First-principles data

At the r2SCAN, harmonic level, HfRaO3 (space group Pm-3m) shows a first phonon band gap edge ratio from r2SCAN (upper/lower, 1 when there is no gap) of 1.21, a vibrational zero-point energy at the r²SCAN level of 51.4 meV per atom, a r2SCAN vibrational entropy at 298 K of 129.0 J/(mol K) and a frequency of the octahedral rotation mode with the r²SCAN functional (negative means imaginary) of 149 cm^-1. According to r2SCAN, harmonic, Y9Sb7O24 (space group R3m) has a first phonon band gap edge ratio from r2SCAN (upper/lower, 1 when there is no gap) of 1.02, a vibrational zero-point energy at the r²SCAN level of 58.3 meV per atom and a r2SCAN vibrational entropy at 298 K of 896 J/(mol K). According to harmonic phonons (r2SCAN, with PBEsol+U's Born charges), MnNa2GeO4 (space group Pc) has a first phonon band gap edge ratio from r2SCAN (upper/lower, 1 when there is no gap) of 1.03, a vibrational zero-point energy at the r²SCAN level of 61.1 meV per atom, a r2SCAN vibrational entropy at 298 K of 176.8 J/(mol K) and a harmonic heat capacity at 298 K by r2SCAN of 157.6 J/(mol K). At the r2SCAN, harmonic level, Ti2Sc3N4 (space group C2/m) shows a first phonon band gap edge ratio from r2SCAN (upper/lower, 1 when there is no gap) of 1.07, a vibrational zero-point energy at the r²SCAN level of 70.2 meV per atom and a r2SCAN vibrational entropy at 298 K of 137.7 J/(mol K). According to r2SCAN, harmonic, TiHfBa2O6 (space group Fm-3m) has a first phonon band gap edge ratio from r2SCAN (upper/lower, 1 when there is no gap) of 1.34, a vibrational zero-point energy at the r²SCAN level of 55.1 meV per atom, a r2SCAN vibrational entropy at 298 K of 233 J/(mol K) and an octahedral rotation mode frequency (r2SCAN, negative means imaginary) of 142 cm^-1. When Si3N4 (phase not stated) is measured, the standard entropy is 64.2 J/(mol K) (298.15 K). According to r2SCAN, harmonic, β-Si3N4 (space group P63/m) has a first phonon band gap edge ratio from r2SCAN (upper/lower, 1 when there is no gap) of 1.16, a vibrational zero-point energy at the r²SCAN level of 116.2 meV per atom and a r2SCAN vibrational entropy at 298 K of 60.2 J/(mol K). At the r2SCAN, harmonic level, α-P3N5 (space group C2/c) shows a first phonon band gap edge ratio from r2SCAN (upper/lower, 1 when there is no gap) of 1.04, a vibrational zero-point energy at the r²SCAN level of 119.1 meV per atom and a r2SCAN vibrational entropy at 298 K of 89.6 J/(mol K). According to r2SCAN, harmonic, RuScGe (space group P-62m) (element: Ge) has a first phonon band gap edge ratio from r2SCAN (upper/lower, 1 when there is no gap) of 1, a vibrational zero-point energy at the r²SCAN level of 36.8 meV per atom, a r2SCAN vibrational entropy at 298 K of 86.7 J/(mol K), a Ge phonon band center from r2SCAN of 198 cm^-1, a r²SCAN average force constant of germanium of 194 N/m and a one-dimensional root-mean-square displacement of germanium at 0 K from r2SCAN of 0.0377 Å. According to r2SCAN, harmonic, Hf4SiN3 (space group P63/mmc) has a first phonon band gap edge ratio from r2SCAN (upper/lower, 1 when there is no gap) of 1.56, a vibrational zero-point energy at the r²SCAN level of 52.8 meV per atom and a r2SCAN vibrational entropy at 298 K of 200.8 J/(mol K). According to r2SCAN, harmonic, FeNbB3 (space group Cmcm) has a first phonon band gap edge ratio from r2SCAN (upper/lower, 1 when there is no gap) of 1.28, a vibrational zero-point energy at the r²SCAN level of 84.6 meV per atom and a r2SCAN vibrational entropy at 298 K of 68.5 J/(mol K). At the r2SCAN, harmonic level, Ti2W2AlC3 (space group P63/mmc) shows a first phonon band gap edge ratio from r2SCAN (upper/lower, 1 when there is no gap) of 1.29, a vibrational zero-point energy at the r²SCAN level of 72.0 meV per atom and a r2SCAN vibrational entropy at 298 K of 144.8 J/(mol K). At the r2SCAN, harmonic level, YLa3O6 (space group R-3) shows a first phonon band gap edge ratio from r2SCAN (upper/lower, 1 when there is no gap) of 1.09, a vibrational zero-point energy at the r²SCAN level of 49.9 meV per atom and a r2SCAN vibrational entropy at 298 K of 243 J/(mol K). At the r2SCAN, harmonic level, Al3BC (space group P63cm) shows a first phonon band gap edge ratio from r2SCAN (upper/lower, 1 when there is no gap) of 1.02, a vibrational zero-point energy at the r²SCAN level of 83.4 meV per atom and a r2SCAN vibrational entropy at 298 K of 65.0 J/(mol K). According to r2SCAN, harmonic, TcSc2Ge2 (space group P4/mbm) (element: Tc, at: Z) has a first phonon band gap edge ratio from r2SCAN (upper/lower, 1 when there is no gap) of 1, a vibrational zero-point energy at the r²SCAN level of 35.8 meV per atom, a r2SCAN vibrational entropy at 298 K of 149.5 J/(mol K), a lowest phonon at Z (negative if imaginary) by r2SCAN of 48 cm⁻¹, a Tc phonon band center from r2SCAN of 152 cm^-1 and a r²SCAN average force constant of technetium of 154 N/m. At the r2SCAN, harmonic level, ZnH2O (space group P213) shows a first phonon band gap edge ratio from r2SCAN (upper/lower, 1 when there is no gap) of 1.71, a vibrational zero-point energy at the r²SCAN level of 149.3 meV per atom and a r2SCAN vibrational entropy at 298 K of 64.8 J/(mol K). According to r2SCAN+rVV10, harmonic, GaHgSbTe (space group R3m) has a first phonon band gap edge ratio from r2SCAN (upper/lower, 1 when there is no gap) of 1.04, a vibrational zero-point energy at the r²SCAN level of 21.2 meV per atom and a r2SCAN vibrational entropy at 298 K of 185.2 J/(mol K). According to r2SCAN, harmonic, LiBC (lithium borocarbide) (space group P63/mmc) has a first phonon band gap edge ratio from r2SCAN (upper/lower, 1 when there is no gap) of 1, a vibrational zero-point energy at the r²SCAN level of 118.4 meV per atom and a r2SCAN vibrational entropy at 298 K of 24.9 J/(mol K). At the r2SCAN, harmonic level, DyPdCd2 (space group Cmcm) shows a first phonon band gap edge ratio from r2SCAN (upper/lower, 1 when there is no gap) of 1, a vibrational zero-point energy at the r²SCAN level of 18.9 meV per atom and a r2SCAN vibrational entropy at 298 K of 179.2 J/(mol K). According to r2SCAN+rVV10, harmonic, SnBe8Te10 (space group P2221) has a first phonon band gap edge ratio from r2SCAN (upper/lower, 1 when there is no gap) of 1.12, a vibrational zero-point energy at the r²SCAN level of 46.6 meV per atom and a r2SCAN vibrational entropy at 298 K of 566 J/(mol K). At the r2SCAN+rVV10, harmonic level, Ti7KC26S14 (space group P3) shows a first phonon band gap edge ratio from r2SCAN (upper/lower, 1 when there is no gap) of 1, a vibrational zero-point energy at the r²SCAN level of 113.7 meV per atom and a r2SCAN vibrational entropy at 298 K of 720 J/(mol K). According to r2SCAN, harmonic, W2O5 (tungsten pentoxide) (space group Cmmm) has a first phonon band gap edge ratio from r2SCAN (upper/lower, 1 when there is no gap) of 1, a vibrational zero-point energy at the r²SCAN level of 72.7 meV per atom and a r2SCAN vibrational entropy at 298 K of 123.2 J/(mol K). According to r2SCAN, harmonic, ZnSr2Ge2O7 (space group P-421m) has a first phonon band gap edge ratio from r2SCAN (upper/lower, 1 when there is no gap) of 1.05, a vibrational zero-point energy at the r²SCAN level of 63.8 meV per atom and a r2SCAN vibrational entropy at 298 K of 276 J/(mol K). According to r2SCAN, harmonic, TaIrSr2O6 (space group P21/c) has a first phonon band gap edge ratio from r2SCAN (upper/lower, 1 when there is no gap) of 1.38, a vibrational zero-point energy at the r²SCAN level of 60.2 meV per atom and a r2SCAN vibrational entropy at 298 K of 228 J/(mol K). At the r2SCAN, harmonic level, MgAg2SiTe4 (space group I-42m) shows a first phonon band gap edge ratio from r2SCAN (upper/lower, 1 when there is no gap) of 1.41, a vibrational zero-point energy at the r²SCAN level of 25.3 meV per atom and a r2SCAN vibrational entropy at 298 K of 343.2 J/(mol K).